When Li8CoO6 in P63cm is calculated with r2SCAN+U, the 11 component of the elastic stiffness tensor in Voigt notation is 146 GPa, the 12 component of the elastic stiffness tensor in Voigt notation is 50.8 GPa, the 13 component of the elastic stiffness tensor in Voigt notation is 45.2 GPa, the 33 component of the elastic stiffness tensor in Voigt notation is 144 GPa and the 44 component of the elastic stiffness tensor in Voigt notation is 57.3 GPa.
We ran r²SCAN on the Nb-W-Mo compound Nb3W4Mo in P4/mmm, No. 123 and found that its 11 component of the elastic stiffness tensor in Voigt notation is 433 GPa, its 12 component of the elastic stiffness tensor in Voigt notation is 173 GPa, its 13 component of the elastic stiffness tensor in Voigt notation is 168 GPa, its 33 component of the elastic stiffness tensor in Voigt notation is 432 GPa, its 44 component of the elastic stiffness tensor in Voigt notation is 83.0 GPa and its 66 component of the elastic stiffness tensor in Voigt notation is 81.4 GPa.
We ran r²SCAN on ordered Hg0.5Zn0.5S in Pmc21, No. 26 and found that its 11 component of the elastic stiffness tensor in Voigt notation is 94.8 GPa, its 12 component of the elastic stiffness tensor in Voigt notation is 53.1 GPa, its 13 component of the elastic stiffness tensor in Voigt notation is 43.7 GPa, its 22 component of the elastic stiffness tensor in Voigt notation is 100 GPa, its 23 component of the elastic stiffness tensor in Voigt notation is 48.4 GPa and its 33 component of the elastic stiffness tensor in Voigt notation is 122 GPa.
When Ca3C3S in P1, No. 1 is calculated with r²SCAN, the 11 component of the elastic stiffness tensor in Voigt notation is 126 GPa, the 12 component of the elastic stiffness tensor in Voigt notation is 28.0 GPa, the 13 component of the elastic stiffness tensor in Voigt notation is 40.0 GPa, the 22 component of the elastic stiffness tensor in Voigt notation is 131 GPa, the 23 component of the elastic stiffness tensor in Voigt notation is 58.5 GPa and the 33 component of the elastic stiffness tensor in Voigt notation is 114 GPa.
When InTeO3Br in P21/c, No. 14 is calculated with r2SCAN+rVV10, the 44 component of the elastic stiffness tensor in Voigt notation is 40.0 GPa, the 55 component of the elastic stiffness tensor in Voigt notation is 20.5 GPa, the 66 component of the elastic stiffness tensor in Voigt notation is 14.4 GPa, the 15 component of the elastic stiffness tensor in Voigt notation is 2.1 GPa, the 25 component of the elastic stiffness tensor in Voigt notation is -2.9 GPa and the 35 component of the elastic stiffness tensor in Voigt notation is -17.3 GPa.
When Ca2GaVO6 (calcium gallium vanadium oxide) in P21/c, No. 14 is calculated with r²SCAN, the 11 component of the elastic stiffness tensor in Voigt notation is 315 GPa, the 12 component of the elastic stiffness tensor in Voigt notation is 126 GPa, the 13 component of the elastic stiffness tensor in Voigt notation is 132 GPa, the 22 component of the elastic stiffness tensor in Voigt notation is 307 GPa, the 23 component of the elastic stiffness tensor in Voigt notation is 128 GPa and the 33 component of the elastic stiffness tensor in Voigt notation is 317 GPa.
We ran r²SCAN on Nb2Ni3Rh3 in Pmmm and found that its 44 component of the elastic stiffness tensor in Voigt notation is 149 GPa, its 55 component of the elastic stiffness tensor in Voigt notation is 136 GPa and its 66 component of the elastic stiffness tensor in Voigt notation is 158 GPa.
We ran r²SCAN on the Ba-Ag-Al compound Ba2Ag2Al in C2/c, No. 15 and found that its 11 component of the elastic stiffness tensor in Voigt notation is 38.7 GPa, its 12 component of the elastic stiffness tensor in Voigt notation is 15.6 GPa, its 13 component of the elastic stiffness tensor in Voigt notation is 24.9 GPa, its 22 component of the elastic stiffness tensor in Voigt notation is 50.4 GPa, its 23 component of the elastic stiffness tensor in Voigt notation is 25.4 GPa and its 33 component of the elastic stiffness tensor in Voigt notation is 52.7 GPa.
We ran r²SCAN on La4O4Se2S in Amm2, No. 38 and found that its 11 component of the elastic stiffness tensor in Voigt notation is 142 GPa, its 12 component of the elastic stiffness tensor in Voigt notation is 48.2 GPa, its 13 component of the elastic stiffness tensor in Voigt notation is 49.6 GPa, its 22 component of the elastic stiffness tensor in Voigt notation is 174 GPa, its 23 component of the elastic stiffness tensor in Voigt notation is 60.0 GPa and its 33 component of the elastic stiffness tensor in Voigt notation is 120 GPa.
When ferric arsenate in P-1, No. 2 is calculated with r2SCAN+U, the 45 component of the elastic stiffness tensor in Voigt notation is -4.6 GPa, the 46 component of the elastic stiffness tensor in Voigt notation is 4.2 GPa and the 56 component of the elastic stiffness tensor in Voigt notation is 1.8 GPa.
When Y2Ni3RhSi4 in P-4m2 is calculated with r²SCAN, the 11 component of the elastic stiffness tensor in Voigt notation is 261 GPa, the 12 component of the elastic stiffness tensor in Voigt notation is 79.9 GPa, the 13 component of the elastic stiffness tensor in Voigt notation is 121 GPa, the 33 component of the elastic stiffness tensor in Voigt notation is 241 GPa, the 44 component of the elastic stiffness tensor in Voigt notation is 100 GPa and the 66 component of the elastic stiffness tensor in Voigt notation is 76.1 GPa.
When YPt5Ge in P4/mmm is calculated with r²SCAN, the 11 component of the elastic stiffness tensor in Voigt notation is 271 GPa, the 12 component of the elastic stiffness tensor in Voigt notation is 172 GPa, the 13 component of the elastic stiffness tensor in Voigt notation is 142 GPa, the 33 component of the elastic stiffness tensor in Voigt notation is 287 GPa, the 44 component of the elastic stiffness tensor in Voigt notation is 66.5 GPa and the 66 component of the elastic stiffness tensor in Voigt notation is 111 GPa.
We ran r²SCAN on Zr2Al3Si2 (zirconium aluminum silicide) in C2/m, No. 12 and found that its 44 component of the elastic stiffness tensor in Voigt notation is 95.7 GPa, its 55 component of the elastic stiffness tensor in Voigt notation is 76.3 GPa, its 66 component of the elastic stiffness tensor in Voigt notation is 74.5 GPa, its 15 component of the elastic stiffness tensor in Voigt notation is -12.0 GPa, its 25 component of the elastic stiffness tensor in Voigt notation is 16.4 GPa and its 35 component of the elastic stiffness tensor in Voigt notation is -4.6 GPa.
We ran r²SCAN on MnNi4Sb (manganese nickel antimonide) in C2/m, No. 12 and found that its 11 component of the elastic stiffness tensor in Voigt notation is 268 GPa, its 12 component of the elastic stiffness tensor in Voigt notation is 146 GPa, its 13 component of the elastic stiffness tensor in Voigt notation is 111 GPa, its 22 component of the elastic stiffness tensor in Voigt notation is 229 GPa, its 23 component of the elastic stiffness tensor in Voigt notation is 133 GPa and its 33 component of the elastic stiffness tensor in Voigt notation is 234 GPa.
When tin thiohypodiphosphate in P21/c, No. 14 is calculated with r²SCAN, the 46 component of the elastic stiffness tensor in Voigt notation is -1.3 GPa.
When La2Nb2N5 in C2/m is calculated with r²SCAN, the 46 component of the elastic stiffness tensor in Voigt notation is -11.7 GPa.